First-principles data

Q: What does r2SCAN+rVV10, averaged at 300 K give for CaAl2As2 (R-3m)?
A: The ⟨m_h*⟩ is 0.22 m_e.

Q: What does r2SCAN, averaged at 300 K give for KAgO2 (Cmcm)?
A: The ⟨m_h*⟩ is 3.12 m_e.

Task: estimate the r2SCAN+rVV10, averaged at 300 K result for CuTeSCl (P21/c).
Answer: ⟨m_h*⟩ 2.99 m_e

Q: What does r2SCAN+D4, averaged at 300 K give for MoO3 (C2221)?
A: The ⟨m_h*⟩ is 3.76 m_e.

Task: estimate the r2SCAN+U+rVV10, averaged at 300 K result for Rb2MnCl6 (Fm-3m).
Answer: ⟨m_h*⟩ 1.98 m_e

Task: estimate the r2SCAN, averaged at 300 K result for Tl5SbO5 (Cmc21).
Answer: ⟨m_h*⟩ 2.39 m_e

Task: estimate the r2SCAN+rVV10, averaged at 300 K result for CaBiO3 (R3).
Answer: ⟨m_h*⟩ 1.80 m_e

Task: estimate the r2SCAN, averaged at 300 K result for TeO2 (P21/c).
Answer: ⟨m_h*⟩ 1.24 m_e